Computed values

| compound | space group | theory | remark | result | measured |
|---|---|---|---|---|---|
| HgB12H12 | C2/c | HSE | - | computed minimum direct band gap 3.56 eV; computed SOC-corrected band gap 3.56 eV; computed min. direct gap (incl. SOC) 3.56 eV | - |
| Cs2TbYS4 | P-3m1 | HSE | 4f levels left out | computed minimum direct band gap 3.75 eV | - |
| CsYCuCl5 | C2/c | HSE | - | computed minimum direct band gap 3.89 eV; computed SOC-corrected band gap 3.83 eV | - |
| PbY2NpO8 | Cmmm | HSE | - | computed minimum direct band gap 2.99 eV | - |
| rutile MnF2 | - | optB88-vdW | - | computed minimum direct band gap 2.31 eV | band gap 9.0 eV (rutile) |
| BaZrSeS2 | P4/mmm | HSE | - | computed minimum direct band gap 1.35 eV; computed SOC-corrected band gap 0.98 eV | - |
| AlWO4 | P2_1/c | HSE | - | computed minimum direct band gap 0.93 eV | - |
| Ni2Mo3O8 | P63mc | HSE | - | computed minimum direct band gap 2.79 eV | - |